Computed values

hexagonal Cu6ZnGe [P-6m2, No. 187] by PET-OMAD-S (machine-learned potential) -> unit cell volume 95.82 Å³, number of atoms in the cell 8
tetragonal LaIr2Ga2 [I4/mmm, No. 139] by PBEsol -> unit cell volume 183.5 Å³, number of formula units Z 2
orthorhombic Ag3Au8In2 [Cmmm, No. 65] by r2SCAN -> volume of the conventional unit cell (Z = 2) 521.3 Å³, volume per atom 20.05 Å³
cubic Y3ScGa4 [Im-3m, No. 229] by r2SCAN -> unit cell volume (Z = 2) 347.6 Å³
CuAlO2 [P4/mmm] by PBE+D3(BJ) -> conventional cell volume 41.97 Å³, number of formula units Z 1
In2Ga3P4Sb [R3m] by HSE06 -> unit cell volume (hexagonal axes) 724.6 Å³, number of formula units Z 3
tetragonal YSc4Ag5 [P4/mmm, No. 123] by r2SCAN -> conventional cell volume (Z = 1) 206.6 Å³
W [Im-3m] by PET-OMAD-S (machine-learned potential) -> volume of the conventional unit cell 31.41 Å³, number of atoms in the cell 2